{"formula": "La2MgIr3Ga4", "sg": "P-4m2", "xc": "r²SCAN", "energy above the ground-state hull [meV atom⁻¹]": 69, "cohesive energy per atom [eV atom⁻¹]": 4.93, "N(EF) [per eV per atom]": 0.77, "unrenormalised electronic heat capacity coefficient [mJ/(mol K²)]": 18.1, "mass density [g/cm3]": 9.82, "spin-orbit-corrected formation energy per atom [eV atom⁻¹]": -0.699}
{"formula": "Ti2NiZn3", "sg": "P6/mmm", "xc": "r²SCAN", "energy above the ground-state hull [meV atom⁻¹]": 96, "cohesive energy per atom [eV atom⁻¹]": 3.31, "N(EF) [per eV per atom]": 0.60, "unrenormalised electronic heat capacity coefficient [mJ/(mol K²)]": 8.46, "mass density [g/cm3]": 6.85}
{"formula": "La2ScSi2", "sg": "Immm", "xc": "r²SCAN", "energy above the ground-state hull [meV atom⁻¹]": 29, "cohesive energy per atom [eV atom⁻¹]": 4.98, "N(EF) [per eV per atom]": 0.51, "unrenormalised electronic heat capacity coefficient [mJ/(mol K²)]": 6.00, "mass density [g/cm3]": 4.88}
{"formula": "Hf8Ni4AsP3", "sg": "Cm", "xc": "PBEsol+DMFT", "electronic heat capacity coefficient [mJ/(mol K²)]": 26.40}
{"formula": "Ge0.18Si0.12Te0.7 glass", "xc": "r²SCAN+rVV10", "remark": "a learned potential made the glass", "phonon entropy at room temperature [k_B per atom]": 5.45, "zero point energy EZP [meV atom⁻¹]": 23.8}
{"formula": "L21 ScPd2In", "xc": "PBEsol+DMFT", "electronic heat capacity coefficient [mJ/(mol K²)]": 4.608}
{"formula": "TaHfWMo", "sg": "F-43m", "xc": "PBEsol", "lowest ω_opt(Γ) (< 0 if imaginary) [1/cm]": 157.9, "mean linear expansion coefficient α at room temperature [ppm/K]": 6.535, "Grüneisen constant γ at room temperature": 1.764, "Cp at room temperature [J/(mol K)]": 100.00, "S(298.15 K) [J/(mol K)]": 149.16}
{"formula": "Co7Pd", "sg": "P-6m2", "case": "-0.5% (10-10) biaxial strain", "xc": "PBEsol+DMFT", "electronic heat capacity coefficient [mJ/(mol K²)]": 132.32}
{"formula": "Ca3InAs2N", "sg": "Immm", "xc": "r²SCAN", "energy above the ground-state hull [meV atom⁻¹]": 43, "cohesive energy per atom [eV atom⁻¹]": 3.79, "N(EF) [per eV per atom]": 0.005, "unrenormalised electronic heat capacity coefficient [mJ/(mol K²)]": 0.084, "mass density [g/cm3]": 4.30}
{"formula": "YRh2GeAs", "sg": "I4mm", "xc": "PBEsol+DMFT", "electronic heat capacity coefficient [mJ/(mol K²)]": 8.425}
{"formula": "ScCuZn", "sg": "P-6m2", "xc": "r²SCAN", "energy above the ground-state hull [meV atom⁻¹]": 34, "cohesive energy per atom [eV atom⁻¹]": 3.43, "N(EF) [per eV per atom]": 0.57, "unrenormalised electronic heat capacity coefficient [mJ/(mol K²)]": 4.05, "mass density [g/cm3]": 5.95}
{"formula": "W2RhPt", "sg": "Cmmm", "xc": "r²SCAN", "energy above the ground-state hull [meV atom⁻¹]": 56, "cohesive energy per atom [eV atom⁻¹]": 6.94, "N(EF) [per eV per atom]": 0.59, "unrenormalised electronic heat capacity coefficient [mJ/(mol K²)]": 5.56, "mass density [g/cm3]": 18.49, "spin-orbit-corrected formation energy per atom [eV atom⁻¹]": -0.162}
{"formula": "BaPt2", "sg": "P6/mmm", "xc": "r²SCAN", "energy above the ground-state hull [meV atom⁻¹]": 17, "cohesive energy per atom [eV atom⁻¹]": 5.31, "N(EF) [per eV per atom]": 0.11, "unrenormalised electronic heat capacity coefficient [mJ/(mol K²)]": 0.75, "mass density [g/cm3]": 11.28, "spin-orbit-corrected formation energy per atom [eV atom⁻¹]": -0.803}
{"formula": "Ba2Sc2O5", "sg": "Pnma", "xc": "r²SCAN", "heat capacity Cv at 50 K [J/(mol K)]": 37.8, "heat capacity Cv at 100 K [J/(mol K)]": 91.8, "heat capacity Cv at 200 K [J/(mol K)]": 158.4, "heat capacity Cv at 298 K [J/(mol K)]": 187.2, "heat capacity Cv at 600 K [J/(mol K)]": 213.3, "heat capacity Cv at 1000 K [J/(mol K)]": 220.5}
{"formula": "WMo3", "sg": "Fm-3m", "xc": "r²SCAN", "heat capacity Cv at 50 K [J/(mol K)]": 17.2, "heat capacity Cv at 100 K [J/(mol K)]": 56.0, "heat capacity Cv at 200 K [J/(mol K)]": 85.2, "heat capacity Cv at 298 K [J/(mol K)]": 92.8, "heat capacity Cv at 600 K [J/(mol K)]": 98.0, "heat capacity Cv at 1000 K [J/(mol K)]": 99.2}
{"formula": "Mn2ZnC", "sg": "P6_3/mmc", "xc": "PBEsol+DMFT", "electronic heat capacity coefficient [mJ/(mol K²)]": 71.84}